When RbKCdO2 in I4mm is calculated with DFT (PBEsol), the cell volume V is 226.4 Å³, the number of atoms in the cell is 10 and the volume per atom is 22.64 Å³.